{"compound": "rhombohedral ordered PbS0.4Se0.4Te0.2", "space_group": "R3m, rhombohedral", "system": "+2% axial strain along [0001] at fixed cross-section", "method": "DFT-r2SCAN", "remark": "doubtful: the cell may not be fully relaxed", "minimum optical phonon frequency ω_min at the Γ point (imaginary modes negative) [cm-1]": -26.21}
{"compound": "Cs4EuSn3Se9", "space_group": "R3", "method": "r2SCAN+rVV10", "volume [Å^3/atom]": 34.5}
{"compound": "monoclinic BiAs3Se6", "space_group": "P2_1/m, monoclinic", "system": "(010) facet, d_slab = 5.7 Å", "method": "DFT-PBEsol", "surface ionisation energy [eV]": 5.26}
{"compound": "salesite Cu(IO3)(OH)", "system": "T = 300 K", "method": "r2SCAN+rVV10", "3rd-order/2nd-order force ratio in percent for thermal displacements with classical statistics": 19}
{"compound": "hexagonal MgHf2Cu6", "space_group": "P6/mmm, hexagonal", "method": "DFT-r2SCAN", "CIELAB lightness L*": 81, "CIE 1976 a* coordinate": 7, "CIELAB yellow-blue coordinate b*": 8, "CIELAB chroma C*": 11}
{"compound": "CdAlSbTe", "space_group": "R3m", "system": "Si on Al's site, in the growth that favours it most", "method": "r2SCAN+rVV10 with HSE06 band edges", "defect formation enthalpy with the Fermi energy at midgap [eV]": 1.05}
{"compound": "tetragonal IrCuAl6", "space_group": "P4/mmm, tetragonal", "method": "DFT-PBEsol", "electrical resistivity at 300 K [μΩ cm]": 13.8}
{"compound": "Mg deposited on AlGaAs2(001)", "method": "r2SCAN with HSE06 band edges", "remark": "this method failed a lab check: a barrier's change between two contacts on one III–V crystal; this method failed a lab check: a barrier's change between two nitrides or other such compounds on Si or Ge", "p-type Schottky barrier [eV]": 0.836}
{"compound": "tetragonal Mg4ZnSn3", "space_group": "P4/mmm, tetragonal", "system": "(110) facet, d_slab = 6.8 Å", "method": "rev-vdW-DF2", "electronic DOS in a window of about ±0.2 eV centered on the Fermi energy [states/eV per atom]": 0.418}
{"compound": "AlB2-type MnB2", "system": "substitutional cadmium on the manganese site (Cd_Mn), 1 of 8 replaced", "method": "DFT-HSE06", "substitution energy E_sub [eV]": 3.90}
{"compound": "Cu(110)/single-layer α-In2Se3 (octahedral In down) junction", "method": "r2SCAN+rVV10", "unrelaxed W_sep [J/m²]": 1.39, "interlayer spacing at the contact [Å]": 2.18, "work function Φ of the contact [eV]": 4.47, "vacuum level shift on adding the 2D layer [eV]": -0.551}
{"compound": "Zn7Ga3", "space_group": "C2/m", "method": "DFT-r2SCAN", "unscreened Drude plasma frequency ħω_p [eV]": 8.42, "minimum unscreened plasma energy over polarizations [eV]": 6.49, "first (lowest) plasmon energy [eV]": 13.12, "localized surface plasmon resonance quality factor −ε_1/ε_2 at 633 nm": 0.47, "solar absorptivity of the opaque material [%]": 21, "visible light transmittance of a 10 nm film [%]": 9}
{"compound": "Li2HfTeO6", "space_group": "Pnn2", "method": "the RPA on the volume (on r2SCAN's orbitals)", "RPA equilibrium volume [Å^3/atom]": 11.19}
{"compound": "YCo5(10-10) [P6/mmm]/CaMgC2O6(10-14) [R-3]", "method": "r2SCAN+rVV10 with HSE06 band edges", "remark": "this method failed a lab check: a barrier's change between two metals on one substrate", "n-type Schottky barrier [eV]": 1.96, "p-type Schottky barrier [eV]": 5.24}
{"compound": "tetragonal Ca2YSn9", "space_group": "P4/mmm, tetragonal", "method": "DFT-r2SCAN", "stiffness matrix element C11 [GPa]": 80.1, "stiffness matrix element C12 [GPa]": 41.0, "stiffness matrix element C13 [GPa]": 41.1, "stiffness matrix element C33 [GPa]": 80.6, "stiffness matrix element C44 [GPa]": 31.6, "stiffness matrix element C66 [GPa]": 30.2}
{"compound": "SrSe(100) [Fm-3m]/AlGaAs2(100) [P-4m2] [zincblende (110)]", "method": "r2SCAN+rVV10", "interface separation energy [J/m²]": 0.405, "shortest nearest-neighbor distance across the interface [Å]": 2.50, "interface dipole potential [eV]": -1.40}
{"compound": "tetragonal V2WFe", "space_group": "P4/mmm, tetragonal", "method": "DFT-r2SCAN", "CIELAB lightness L*": 82, "CIE 1976 a* coordinate": 0.00, "CIELAB yellow-blue coordinate b*": 2, "CIELAB chroma C*": 2}
{"compound": "monoclinic HfSe3", "space_group": "P2_1/m, monoclinic", "system": "+2% uniaxial strain parallel to [100]", "method": "HSE06+D3", "calculated lowest direct bandgap [eV]": 1.340, "total energy per atom referenced to zero strain [meV/atom]": 2.670, "longitudinal stress in uniaxial tension (+) or compression (−) [GPa]": 1.790}
{"compound": "orthorhombic Na2Pd3O4", "space_group": "Immm, orthorhombic", "system": "T = 300 K", "method": "DFT-r2SCAN", "κ-weighted median phonon group velocity for transport along the least conductive direction [km s⁻¹]": 1.8, "median phonon scattering time for heat-carrying modes in the direction of poorest heat conduction [ps]": 17}
{"compound": "CuFeCrO4", "space_group": "P4122", "method": "r2SCAN+U", "hull distance [meV/atom]": 25, "theoretical density [g/cc]": 5.38}
{"compound": "orthorhombic Y5FeAu2", "space_group": "Pbam, orthorhombic", "method": "DFT-r2SCAN", "maximum integrated spin magnetization within an atomic sphere [μB]": 1.29, "stabilization energy of the best altermagnetic state over the best competing magnetic state [meV per magnetic atom]": -3.1}
{"compound": "triclinic C2S7Cl6", "space_group": "P-1, triclinic", "method": "r2SCAN+D4", "ΔH_f [eV per atom]": -0.10}
{"compound": "ZrZn2Ge", "space_group": "I4/mmm", "method": "DFT-r2SCAN", "reflectivity for light of wavelength 450 nm [%]": 54, "reflectivity for light of wavelength 550 nm [%]": 56, "reflectivity for light of wavelength 633 nm [%]": 56, "reflectivity for light of wavelength 650 nm [%]": 56}
{"compound": "Li", "system": "thin (0001)-oriented layer, about 15 Å thick, with magnesium in place of the outermost lithium", "method": "TASK", "calculated band gap [eV]": 0.00}